Calculated properties

- Rb2PtCl4 in P4/mmm, no. 123: r2SCAN+rVV10 unit cell volume 218.3 Å³, number of atoms in the cell 7